First-principles data

[LDA] Fe4Ni5 (I4/mmm, tetragonal): magnetic moment per formula unit = 13.54 μB